Computed values

Task: estimate the DFT-r2SCAN result for ordered Cd0.5Zn0.5O [#4].
Answer: elastic stiffness constant C44 40.1 GPa, elastic stiffness constant C55 5.9 GPa, elastic stiffness constant C66 28.7 GPa, elastic stiffness constant C15 -30.3 GPa, elastic stiffness constant C25 -15.5 GPa and elastic stiffness constant C35 -15.1 GPa

Task: estimate the r2SCAN+rVV10 result for C18H18N2 [#2].
Answer: elastic stiffness constant C45 -1.5 GPa, elastic stiffness constant C46 -2.4 GPa and elastic stiffness constant C56 0.8 GPa

Task: estimate the DFT-r2SCAN result for ScLa3O6 [#36].
Answer: elastic stiffness constant C44 37.8 GPa, elastic stiffness constant C55 38.7 GPa and elastic stiffness constant C66 37.4 GPa

Task: estimate the DFT-r2SCAN result for Rb2PtI6O18 [#148].
Answer: elastic stiffness constant C11 62.3 GPa, elastic stiffness constant C12 20.8 GPa, elastic stiffness constant C13 10.7 GPa, elastic stiffness constant C33 49.4 GPa, elastic stiffness constant C44 21.7 GPa and elastic stiffness constant C14 -1.9 GPa

Q: What does r2SCAN+U and HSE06 give for V2MnAgO7 [#5]?
A: The elastic stiffness constant C44 is 42.9 GPa, the elastic stiffness constant C55 is 50.4 GPa, the elastic stiffness constant C66 is 16.8 GPa, the elastic stiffness constant C15 is 8.5 GPa, the elastic stiffness constant C25 is 23.7 GPa and the elastic stiffness constant C35 is 28.7 GPa.

Q: What does DFT-r2SCAN give for Mg3Ag4In2Ga2 [P-3m1]?
A: The elastic stiffness constant C11 is 103 GPa, the elastic stiffness constant C12 is 57.4 GPa, the elastic stiffness constant C13 is 46.1 GPa, the elastic stiffness constant C33 is 78.8 GPa, the elastic stiffness constant C44 is 11.0 GPa and the elastic stiffness constant C14 is 0.9 GPa.

Task: estimate the DFT-r2SCAN result for AlSiCN [#156].
Answer: elastic stiffness constant C11 469 GPa, elastic stiffness constant C12 119 GPa, elastic stiffness constant C13 80.3 GPa, elastic stiffness constant C33 457 GPa, elastic stiffness constant C44 127 GPa and elastic stiffness constant C14 -7.1 GPa

Q: What does DFT-r2SCAN give for MoPr2B2O9 [#2]?
A: The elastic stiffness constant C45 is -2.4 GPa, the elastic stiffness constant C46 is -11.3 GPa and the elastic stiffness constant C56 is 7.7 GPa.

Task: estimate the DFT-r2SCAN result for Sr2In [Pnma].
Answer: elastic stiffness constant C11 27.8 GPa, elastic stiffness constant C12 17.2 GPa, elastic stiffness constant C13 11.0 GPa, elastic stiffness constant C22 42.0 GPa, elastic stiffness constant C23 16.8 GPa and elastic stiffness constant C33 47.0 GPa

Q: What does r2SCAN+U give for V6Sr8O19 [#5]?
A: The elastic stiffness constant C44 is 71.0 GPa, the elastic stiffness constant C55 is 80.3 GPa, the elastic stiffness constant C66 is 70.5 GPa, the elastic stiffness constant C15 is 1.0 GPa, the elastic stiffness constant C25 is 3.5 GPa and the elastic stiffness constant C35 is 1.1 GPa.

Task: estimate the DFT-r2SCAN result for Gd2B5 [P21/c].
Answer: elastic stiffness constant C44 129 GPa, elastic stiffness constant C55 78.1 GPa, elastic stiffness constant C66 46.6 GPa, elastic stiffness constant C15 -9.2 GPa, elastic stiffness constant C25 5.4 GPa and elastic stiffness constant C35 -35.2 GPa

Task: estimate the r2SCAN+U result for VP2O7 [C2/c].
Answer: elastic stiffness constant C46 5.1 GPa